Computed values

formula  functional  work of separation per unit area [J/m²]  minimum interfacial distance [angstrom]  interface dipole (ID) [eV]
orthorhombic thallium fluoroberyllate (100)/hexagonal tungsten diselenide (0001) interface  r2SCAN+rVV10  0.182  3.33  -0.0230